{"formula": "Sm3TaO7", "sg": "C2221", "case": "at 600 K", "xc": "r2SCAN", "lattice thermal conductivity within one 100 nm grain (a) [W/(m K)]": 1.3, "lattice thermal conductivity within one 100 nm grain (b) [W/(m K)]": 1.5, "lattice thermal conductivity within one 100 nm grain (c) [W/(m K)]": 2.0}
{"formula": "Ta3Ru4Ge", "sg": "Pmmm", "xc": "r2SCAN", "mean interband ε2 from 800 to 2500 nm": 24}
{"formula": "Sn2GeSi6C", "sg": "Cm", "xc": "PET-MAD-S 1.6 (machine-learned potential)", "longitudinal speed of sound in a polycrystal [km/s]": 6.152, "transverse speed of sound in a polycrystal [km/s]": 3.556, "elastic Debye temperature [K]": 427.3}
{"formula": "Na2RaSi2O6", "sg": "P21", "xc": "r2SCAN", "mean Bader basin volume (Na) [Å³]": 8.8, "mean Bader basin volume (Ra) [Å³]": 29.0, "mean Bader basin volume (Si) [Å³]": 2.8, "mean Bader basin volume (O) [Å³]": 17.9}
{"formula": "MoSSe", "sg": "R3m", "case": "nanosheet, layer number N = 1", "xc": "rVV10", "remark": "doubtful", "surface electron affinity [eV]": 4.66}
{"formula": "BaAl2ZrO6", "sg": "P21/c", "case": "+1.2% equibiaxial strain in (001)", "xc": "MACE-MPA-0 (machine-learned potential)", "energy relative to the unstrained cell [meV/atom]": 2.035, "mean in-plane stress, positive in tension [GPa]": 1.890}
{"formula": "Rb2Pb4O7(001) surface", "sg": "P-1", "case": "Pb-terminated, with Pb and O beneath", "xc": "r2SCAN", "surface energy [J/m²]": 0.54}
{"formula": "Cs2LiWF6", "sg": "Pmmn", "xc": "r²SCAN+U", "energy above hull [meV/atom]": 39, "density [g/cm³]": 5.53}
{"formula": "Sc6CrTe2", "sg": "P-62m", "xc": "r2SCAN", "log moment slope with log volume": 1.16, "hydrostatic bulk modulus [GPa]": 65.7}
{"formula": "La6Sb4O12Te3", "sg": "Fd-3m", "case": "at 600 K", "xc": "r2SCAN", "median free path (heat carriers) [nm]": 49, "median speed (heat carriers) [km/s]": 2.2, "median lifetime (heat carriers) [ps]": 14}
{"formula": "NbSeBr", "sg": "R3m", "xc": "r²SCAN shifted to the HSE06 gap", "computed onset above band gap [eV]": 0.28, "onset of direct absorption at 10 per μm [eV]": 1.66, "direct absorption at 589 nm [per μm]": 27, "efficiency of an ideal solar cell 0.5 μm thick by direct absorption [%]": 24.7}
{"formula": "Tl2GeSe3", "sg": "P-1", "case": "Mn_Ge defect", "xc": "r²SCAN+rVV10 with HSE06 band edges", "zero phonon line (electron capture at charge -1) [eV]": 0.89, "relaxation energy (electron capture at charge -1) [eV]": 0.47, "mean phonon energy (electron capture at charge -1) [meV]": 17, "lower bound on the Huang Rhys factor (electron capture at charge -1)": 28.5, "classical barrier to nonradiative capture (electron capture at charge -1) [eV]": 0.09, "emission peak if radiative (electron capture at charge -1) [eV]": 0.41}